{"compound": "Sr2Ag7Al3", "space_group": "P2/m", "method": "r2SCAN", "permittivity at 633 nm (ε1)": -11, "permittivity at 633 nm (ε2)": 8.7}
{"compound": "Gd₄Cu₂O (001) surface", "space_group": "I4/mmm", "method": "r2SCAN", "surface energy [J/m2]": 1.05}